First-principles data

- ZnV3(P2O7)2 [P2_1/c]: r2SCAN+U computed E_g^dir 1.64 eV